Formula, Symmetry, System, Functional, Remark, Result
technetium tribromide (TcBr₃), Pmmn, -, DFT-HSE06, -, high-frequency dielectric constant 5.24; n 2.29; Δn 0.726; below-gap reflectance 0.154; electronic polarizability volume 15.3 Å³ per formula unit
NiS₃O₉, Cc, -, r2SCAN+U, -, elastic stiffness constant C44 17.3 GPa; elastic stiffness constant C55 23.2 GPa; elastic stiffness constant C66 7.4 GPa; elastic stiffness constant C15 -1.8 GPa; elastic stiffness constant C25 -3.2 GPa; elastic stiffness constant C35 6.7 GPa
ullmannite-type BiIrTe, -, -, r2SCAN shifted to the HSE06 gap, -, α_dir(589 nm) 47 per μm; ideal solar cell efficiency for a 0.5 μm thick absorber with direct absorption only 23.8 %
BaGaPO, P3m1, -, DFT-HSE06, -, calculated band gap 2.4 eV
4H-silicon carbide, P6₃mc, nearest-neighbor B_Si–Ga_Si pair, DFT-r2SCAN, -, pairing energy (positive if bound) for B_Si¹⁻ + Ga_Si¹⁻ ⇌ (B_Si-Ga_Si)²⁻ -0.44 eV
Fe₄CoAl, P4/mmm, -, DFT-r2SCAN, -, "relative change in magnetic moment per unit volumetric strain, (dM/M)/(dV/V) 0.61; bulk modulus B 166 GPa"
Nb₇Ir₂₂Zn₇, C2/m, -, DFT-r2SCAN, -, ΔEf -0.5 eV atom⁻¹
Cs2AgCaBr5, Cmc21, -, r2SCAN+rVV10, -, electron effective mass m* 0.41 mₑ
ThCr2Si2C, P4/mmm, "double counting: fixed, bands: r2scan, kelvin: 600", r2SCAN+DMFT at 600 K with a fixed double counting, -, relative DMFT spectral weight of the magnetic ions at the poorer gap edge (taken as 0 for no gap or a gap set by a wide band) 0.00 %
Cd₃TeS₂, C2, -, DFT-PBEsol, -, mean interatomic distance between tellurium and its 4 nearest neighbouring atoms 2.853 angstrom; mean interatomic distance between sulfur and its 4 nearest neighbouring atoms 2.568 angstrom
Tl₂Y₂PaS₆, C2/m, -, r2SCAN+rVV10, -, ΔEf -1.8 eV atom⁻¹
Nd2Co(SO4)2(TeO3)2, P-1, at 300 K, r2SCAN+U, -, κ-weighted median phonon speed 2.2 km/s
ordered GeTe₀.₅Se₀.₅, R3m, hole transport, HSE06 + spin-orbit coupling, -, peak relaxation-time-normalized power factor at 600 K with S at least 100 μV K⁻¹ in absolute value 12 ×10¹⁰ W/(m K² s); peak relaxation-time-normalized power factor at 900 K with S at least 100 μV K⁻¹ in absolute value 24 ×10¹⁰ W/(m K² s)
YSc₂Cu, Pnma, -, DFT-r2SCAN, -, principal EFG component Vzz at the Cu site 6.01 ×10²¹ V/m²; EFG asymmetry (Cu) 0.15; Cu quadrupolar coupling constant CQ (absolute value) 32.0 MHz; highest Cu NQR frequency 16.0 MHz
RbMoO₂(AsO₄), Fddd, -, DFT-r2SCAN, -, VB1–VB2 splitting 0.00 eV
Ta₂W₂Co, I4/mmm, -, PET-OMat-S (machine-learned potential), not the ground state, lowest zone-centre optic mode frequency (negative when imaginary) 82.71 cm-1